Within SevenNet-0 (machine-learned potential), CsCl-type MnRh is found to have a conventional cell volume of 28.14 Å³, a number of atoms in the cell of 2 and a volume per atom of 14.07 Å³.
Within DFT-PBEsol, AgHoTe2 [P-421m] is found to have a conventional cell volume (8 atoms) of 226.6 Å³.
C2WZr [P-6m2] was studied in DFT-PBEsol, where its conventional cell volume (Z = 1) equals 46.22 Å³ and its volume per atom equals 11.56 Å³.
Ta12GaGe3 [Fm-3] was studied in DFT-PBE, where its conventional cell volume equals 1113 Å³ and its number of atoms in the cell equals 64.
α-O8V2Zn3 was studied in r2SCAN+D4, where its conventional cell volume equals 570.4 Å³ and its number of atoms in the cell equals 52.
alpha-F2HK was studied in PBE0, where its conventional cell volume (16 atoms) equals 221.6 Å³.
Within DFT-r2SCAN, MgBe35(CN2)36 [I-42m] is found to have a conventional cell volume (288 atoms) of 2756 Å³ and a volume per atom of 9.570 Å³.
Within DFT-r2SCAN, F6TlV [R-3m] is found to have a conventional cell volume (hexagonal axes, 24 atoms) of 369.6 Å³.
Within PET-MAD-S 1.6 (machine-learned potential), hcp Sn is found to have a conventional cell volume of 54.16 Å³, a number of atoms in the cell of 2 and a volume per atom of 27.08 Å³.
Br2S2 [Aea2] was studied in r2SCAN+rVV10, where its conventional cell volume equals 550.4 Å³ and its number of atoms in the cell equals 16.
As4Ga3In2Sb [R3m] was studied in HSEsol, where its conventional cell volume (hexagonal axes) equals 767.5 Å³ and its number of atoms in the cell equals 30.
HfSiO4 [Pmma] was studied in DFT-PBEsol, where its conventional cell volume (Z = 2) equals 272.3 Å³.
Sn4Sb2Te [R-3m] was studied in DFT-r2SCAN, where its conventional cell volume (hexagonal axes, 21 atoms) equals 639.4 Å³.
BFS [Amm2] was studied in HSE06+D3, where its conventional cell volume equals 110.1 Å³ and its number of formula units Z equals 2.
CdCu2GeS2Te2 [C2] was studied in DFT-r2SCAN, where its conventional cell volume equals 381.6 Å³, its number of atoms in the cell equals 16 and its volume per atom equals 23.85 Å³.
C8Si5Ta3 [P-4] was studied in PET-OMAD-S (machine-learned potential), where its conventional cell volume equals 188.1 Å³ and its number of formula units Z equals 1.